Computed values

## intermetallic SrPd₄Zn₈ (I4/mmm)
r2SCAN results
E_above_hull: 52 meV/atom
cohesive energy: 2.73 eV atom⁻¹
electronic DOS g(E_F): 0.39 per eV per atom
bare Sommerfeld coefficient: 12.1 mJ/(mol K²)
density: 8.17 g cm⁻³

## intermetallic VPd₄Ag (Pmmm)
r2SCAN results
E_above_hull: 31 meV/atom
cohesive energy: 4.17 eV atom⁻¹
electronic DOS g(E_F): 0.61 per eV per atom
bare Sommerfeld coefficient: 8.58 mJ/(mol K²)
density: 10.76 g cm⁻³